Simulation summary

We ran DFT-r2SCAN on a dilute Ge solute in TiNb3C4 (space group Cmmm) and found that its heat of solution of Ge on C's site is 3.44 eV, its heat of solution of Ge on C's site at saturation is 3.44 eV and its change of volume by one atom of Ge on C's site is 12.1 Å³.